Simulation summary

According to r²SCAN, TiMnFe2 (P4/mmm) has an average Bader volume of Ti of 10.1 Å3, an average Bader volume of Mn of 13.0 Å3 and an average Bader volume of Fe of 14.8 Å3.

At the r²SCAN+rVV10 level, CsLiAuSb (R3m) shows an average Bader volume of Cs of 43.1 Å3, an average Bader volume of Li of 4.0 Å3, an average Bader volume of Au of 33.5 Å3 and an average Bader volume of Sb of 43.9 Å3.

According to r²SCAN, hexagonal EuCoOS (P63mc) has an average Bader volume of Eu of 17.6 Å3, an average Bader volume of Co of 12.8 Å3, an average Bader volume of O of 14.4 Å3 and an average Bader volume of S of 24.0 Å3.

At the r²SCAN level, Ca3Ag8Sn (R3m) shows an average Bader volume of Ca of 14.8 Å3, an average Bader volume of Ag of 22.7 Å3 and an average Bader volume of Sn of 29.8 Å3.

According to r²SCAN, orthorhombic Ba6Cu2In (Immm) has an average Bader volume of Ba of 39.0 Å3, an average Bader volume of Cu of 36.3 Å3 and an average Bader volume of In of 62.2 Å3.

According to r²SCAN+rVV10, Na3GaSe3 (P21/c) has an average Bader volume of Na of 10.1 Å3, an average Bader volume of Ga of 13.8 Å3 and an average Bader volume of Se of 43.2 Å3.

At the r²SCAN level, orthorhombic Sc3Cu4Sn4 (Immm) shows an average Bader volume of Sc of 12.6 Å3, an average Bader volume of Cu of 15.8 Å3 and an average Bader volume of Sn of 26.5 Å3.

According to r²SCAN, orthorhombic InGa3 (Cmcm) has an average Bader volume of In of 23.2 Å3 and an average Bader volume of Ga of 19.4 Å3.

At the r²SCAN level, Sc3Mn3Ge2Si (P-62m) shows an average Bader volume of Sc of 11.4 Å3, an average Bader volume of Mn of 15.2 Å3, an average Bader volume of Ge of 25.5 Å3 and an average Bader volume of Si of 21.4 Å3.

At the r²SCAN+U level, monoclinic RaMn(PO4)2 (C2/m) shows an average Bader volume of Ra of 28.4 Å3, an average Bader volume of Mn of 6.5 Å3, an average Bader volume of P of 2.8 Å3 and an average Bader volume of O of 14.9 Å3.

According to r²SCAN, tetragonal Hf3Au5 (P4/mmm) has an average Bader volume of Hf of 13.5 Å3 and an average Bader volume of Au of 21.7 Å3.

According to r²SCAN+U, MnCrO4 (P21/c) has an average Bader volume of Mn of 9.7 Å3, an average Bader volume of Cr of 7.2 Å3 and an average Bader volume of O of 14.6 Å3.

According to r²SCAN, hexagonal Zr4GaPN2 (P-6m2) has an average Bader volume of Zr of 13.5 Å3, an average Bader volume of Ga of 24.7 Å3, an average Bader volume of P of 21.0 Å3 and an average Bader volume of N of 12.9 Å3.

According to r²SCAN, orthorhombic Sr3Ni4As4 (Immm) has an average Bader volume of Sr of 17.8 Å3, an average Bader volume of Ni of 16.0 Å3 and an average Bader volume of As of 24.0 Å3.

At the r²SCAN level, rhombohedral Hf3Zr5N8 (R-3m) shows an average Bader volume of Hf of 10.9 Å3, an average Bader volume of Zr of 11.7 Å3 and an average Bader volume of N of 12.4 Å3.

According to r²SCAN, monoclinic Eu3P3N7 (P2/c) has an average Bader volume of Eu of 18.7 Å3, an average Bader volume of P of 3.4 Å3 and an average Bader volume of N of 15.1 Å3.

According to r²SCAN, cubic LiNbOsAl (F-43m) has an average Bader volume of Li of 3.0 Å3, an average Bader volume of Nb of 15.4 Å3, an average Bader volume of Os of 31.6 Å3 and an average Bader volume of Al of 8.2 Å3.

According to r²SCAN, ScZrFeCo (F-43m) has an average Bader volume of Sc of 10.5 Å3, an average Bader volume of Zr of 14.8 Å3, an average Bader volume of Fe of 19.0 Å3 and an average Bader volume of Co of 18.9 Å3.

According to r²SCAN, tetragonal Mg5ZnSn (P4/mmm) has an average Bader volume of Mg of 8.7 Å3, an average Bader volume of Zn of 52.9 Å3 and an average Bader volume of Sn of 55.8 Å3.

At the r²SCAN level, Sc2Pt2InGa3 (Cm) shows an average Bader volume of Sc of 11.7 Å3, an average Bader volume of Pt of 24.9 Å3, an average Bader volume of In of 20.8 Å3 and an average Bader volume of Ga of 16.1 Å3.

According to r²SCAN+U, MgV3O(PO4)3 (P21) has an average Bader volume of Mg of 6.1 Å3, an average Bader volume of V of 8.4 Å3, an average Bader volume of P of 2.8 Å3 and an average Bader volume of O of 15.2 Å3.

According to r²SCAN+U, MnAl2O4 (Imma) has an average Bader volume of Mn of 8.7 Å3, an average Bader volume of Al of 3.6 Å3 and an average Bader volume of O of 13.3 Å3.

At the r²SCAN+rVV10 level, Sr2ScO3I (P4/nmm) shows an average Bader volume of Sr of 17.4 Å3, an average Bader volume of Sc of 8.7 Å3, an average Bader volume of O of 15.5 Å3 and an average Bader volume of I of 45.5 Å3.

According to r²SCAN, orthorhombic Pd4TlSb2As (Imm2) has an average Bader volume of Pd of 18.2 Å3, an average Bader volume of Tl of 23.3 Å3, an average Bader volume of Sb of 22.2 Å3 and an average Bader volume of As of 18.2 Å3.